With r2SCAN+rVV10 shifted to the HSE06 gap, we obtain for K2ReBrCl6 in P1 an onset of direct absorption at 10 per μm of 1.27 eV and an efficiency of an ideal solar cell 0.5 μm thick by direct absorption of 24.2 %.